Formula & Space group & Theory & Remark & Calculated band gap E$_{g}$ [eV] \\
\hline
WIr2Co & Ama2 & WC & - & 0.00 \\
SrAuTeO6 & C2 & HSE06 & - & 2.00 \\
ZnAu$_{2}$C$_{4}$N$_{4}$ & C2/c & HSE06 & - & 3.22 \\
Ho4Po3S4 & C2/m & r2SCAN+rVV10 & 4f levels left out & 1.20 \\
Rb$_{2}$Te$_{5}$ & C2/m & HSE06 & - & 0.83 \\
AlGaAu$_{2}$Sr & P4/nmm & r2SCAN & - & 0.00 \\
Sn$_{3}$Zn$_{3}$P$_{4}$ & R3m & r2SCAN+rVV10 & - & 0.00 \\
RbMnP$_{2}$O$_{8}$ & P$\bar{1}$ & HSE06 & - & 0.67 \\
MoTaTi$_{2}$C$_{4}$ & P2/m & HSE06 & - & 0.00 \\
Y6Sb2Te3Se & C2/m & HSE06 & - & 0.00 \\
C$_{8}$H$_{12}$Cl$_{4}$N$_{4}$Sn & P2$_{1}$/c & r2SCAN+rVV10 & - & 4.18 \\
Ce$_{3}$LiSiS$_{7}$ & P6$_{3}$ & r2SCAN & - & 0.85 \\
SnPt$_{2}$Sc & Cmcm & HSE06 & - & 0.00 \\
perovskite KCuF3 & I4/mcm & HSE06 & - & 4.43 \\
KMgAs & P4/nmm & HSE06 & - & 2.02 \\
PuMn$_{2}$S$_{4}$ & Cmcm & HSE06 & - & 0.00 \\
Sn$_{2}$HfS$_{4}$Se$_{2}$ & P$\bar{3}$m1 & HSE06+D3(BJ) & - & 1.55 \\
WLa$_{2}$N$_{4}$ & Fddd & HSE06 & - & 2.41 \\
Ni$_{4}$CoMn$_{2}$ & Imm2 & HSE12s & - & 0.00 \\
Rh3Zn & Pm-3m & HSE06 & - & 0.00 \\
Li$_{2}$TeCl$_{6}$ & P$\bar{3}$1c & LDA & - & 2.86 \\
ErSiO & R$\bar{3}$m & HSE06 & 4f levels left out & 1.21 \\
HfY$_{3}$La$_{3}$SrO$_{12}$ & P1 & r2SCAN & - & 4.85 \\
Zn$_{2}$SnCdTe$_{4}$ & I$\bar{4}$ & HSE06 & - & 0.91 \\
ClF & P21/c & HSE06 & - & 3.81 \\
CuScSi & P6$_{3}$/mmc & r2SCAN-L & - & 0.00 \\
Bi3AsTe3 & R3m & HSE06+D3 & - & 0.13 \\
PbS$_{2}$C$_{2}$N$_{2}$ & C2/c & HSE06 & - & 3.40 \\
SnSrTl$_{2}$Cl$_{6}$ & R3 & HSE06 & - & 4.00 \\
PtFeSr$_{2}$O$_{6}$ & P2$_{1}$/c & r2SCAN & - & 0.00 \\
Cu$_{2}$SrO$_{4}$ & P4/mnc & HSE06 & - & 2.97 \\
RuFeCa$_{3}$O$_{8}$ & R3m & HSE06 & - & 0.00 \\